MACE-MPA-0 (machine-learned potential) run on clausthalite (PbSe) finished: conventional cell volume = 241.7 Å³, number of atoms in the cell = 8